Q: What does PBEsol give for LiAlTe2 [I-42d]?
A: The bulk modulus is 30 GPa.

Task: estimate the MEAM (force field) result for tetragonal MnFeCo3Ni3 [No. 115].
Answer: bulk modulus 195 GPa

Task: estimate the PET-MAD-S 1.6 (machine-learned potential) result for tetragonal Sn2GeSi [No. 115].
Answer: bulk modulus 54 GPa

Task: estimate the PET-MAD-S 1.6+D3(BJ) (machine-learned potential) result for a sheet of BiSbTe3 (two layers, parallel, Te over a deeper Te).
Answer: binding energy per unit area between the two layers 0.337 J/m²